Simulation summary

Crystal	Space group	System	Theory	Remark	Result	expt.
CuPt-ordered In2AsP	R3m	at 300 K	r2SCAN+rVV10	-	lattice contribution to the thermal conductivity 32 W/(m·K); phonon thermal conductivity of the isotopically pure crystal 32 W/(m·K); κ_lat (grain size 100 nm) 8.1 W/(m·K); thermal diffusivity due to phonons 22 mm²/s; volumetric heat capacity at constant volume 1.44 MJ/(m³ K); specific-heat-weighted anharmonic phonon linewidth in percent of frequency 0.76	-
SrMg3Cr8F48	P-1	-	r2SCAN+U+rVV10	the magnetic order is undecided	max. atomic moment 0.84 μB; magnetic polarization J 0.13 T; energetic preference for ferromagnetism over the lowest-lying alternative ordering 1 meV per magnetic atom	-
RbBe₂B₂O₄(BO₃)	No. 31	-	r2SCAN	-	maximum longitudinal piezoelectric coefficient e33* 0.18 C/m²; largest longitudinal piezoelectric modulus d 1.6 pC/N; max. piezo charge constant d (shear mode) 5.4 pC/N; absolute value of the hydrostatic piezoelectric charge coefficient 1.5 pC/N; maximum longitudinal piezoelectric voltage coefficient 33.0 mV m/N; highest thickness coupling coefficient k_t² 0.4 %	-
PbGaO(BO₃)	No. 62	-	r2SCAN	-	bulk modulus 78 GPa	-
InTaO4	C2/m	-	r2SCAN	-	G 48.9 GPa; Young's modulus 134 GPa; ν 0.37; ρ 6.99 g cm⁻³; bulk modulus B 176 GPa; Ranganathan–Ostoja-Starzewski anisotropy index 1.4	InTaO4 (wolframite, P2/c): bulk modulus 179 GPa
Zr-Ir-Pd compound Zr₂IrPd	No. 11	-	r2SCAN	-	plasma frequency ωp 3.85 eV; rms electron group velocity at EF 3.88 ×10⁵ m/s; ρλ 13.9 ×10⁻¹⁶ Ω m²; lowest plasma frequency ωp 3.31 eV; maximum plasma frequency 4.36 eV; ρλ product along the best axis 11.5 ×10⁻¹⁶ Ω m²	-
iridium palladium oxide IrPdO₄	No. 65	-	vdW-DF	doubtful	volume per atom 11.6 Å³/atom	-
BaWSiN₄	No. 173	temperature: 300	Boltzmann equation in r2SCAN	-	average κL at 300 K (BTE, r2SCAN) 1.75 W/(m·K); lowest principal lattice thermal conductivity at 300 K from the phonon Boltzmann equation with r2SCAN force constants 1.18 W/(m·K); max-to-min anisotropy ratio of the phonon thermal conductivity at 300 K from r²SCAN BTE calculations 2.47; mean fractional phonon linewidth ⟨Γ/ω⟩ at T = 300 K from r²SCAN 6.9 %; fraction of the phonon thermal conductivity carried by interband tunneling at 300 K (r2SCAN BTE) 30.97 %	-
Sc-Pd-Au compound ScPd₅Au₆	No. 71	-	r2SCAN	-	color coordinate L* 80; a* value 2; b* (CIELAB color) 1; C* 3	-
magnesium cadmium zinc telluride MgCd₄ZnTe₆	No. 156	-	HSE06	-	theoretical minimum direct band gap 1.728 eV	-
Y5N	R-3m	O substituting for N, 1 in 4	r2SCAN	-	ΔE_sub -2.33 eV	-
orthorhombic Cu₃Ge	-	-	r2SCAN	-	compliance coefficient S11 (0 K) 6.82 1/TPa; compliance coefficient S22 (0 K) 7.94 1/TPa; compliance coefficient S33 (0 K) 8.09 1/TPa; compliance coefficient S12 (0 K) -2.29 1/TPa; compliance coefficient S13 (0 K) -2.44 1/TPa; compliance coefficient S23 (0 K) -3.10 1/TPa	-